DFT results

We ran LDA on monoclinic selenium (C2/m, monoclinic) and found that its conventional cell volume is 128.1 Å³ and its number of atoms in the cell is 6.

We ran PBE+U on rhombohedral Li4SbNi3O8 (R-3m, rhombohedral) and found that its cell volume V (hexagonal axes) is 452.6 Å³ and its number of atoms in the cell is 48.